Computed values

Crystal & Space group & System & Theory & m_loc of the uppermost Fe sites [μB] \\
\hline
monoclinic Fe(BF4)F (1 0 0) & C2/c & outermost layer F, subsurface F and FeBF & r²SCAN+U & 3.38 \\
orthorhombic ZnFeF4 (0 1 0) & Cmmm & outermost layer F, subsurface ZnFeF2 & r²SCAN+U & 3.42 \\